We ran HSE06 on a substitutional cobalt impurity at the aluminum site in amorphous Zr2Al2O7 (averaged over sites) (remark: this method missed its lab check; a learned potential made the glass) and found that its vertical CTL (+1 → 0) vs. VBM is 2.14 eV, its vertical CTL (+1 → 0) depth from the CBM is 3.13 eV, its vertical CTL (0 → -1) vs. VBM is 3.77 eV, its vertical CTL (0 → -1) depth from the CBM is 1.50 eV, its vertical CTL (-1 → 0) vs. VBM is 1.13 eV and its vertical CTL (-1 → 0) depth from the CBM is 4.14 eV.